compound & symmetry & functional & magnetic moment per formula unit [μB] \\
\hline
Mg32Pt16CuSn15 & Fmm2 & r²SCAN & 0.00 \\